DFT results

RuCo2Ni3Al6 in I4mm, neutral Ni vacancy (site 2 of 3), 24-atom cell; rev-vdW-DF2; density of electronic states g(E) within roughly 0.4 eV on either side of the Fermi level: 0.546 states/eV per atom; net spin magnetization integrated over the cell: 0.013 Bohr magnetons; maximum local spin moment: 0.009 Bohr magnetons
Si4C in I41/amd, Ge substituting for Si (next to 2 C), 1 in 40; DFT-PBEsol; density of electronic states g(E) within roughly 0.4 eV on either side of the Fermi level: 0.138 states/eV per atom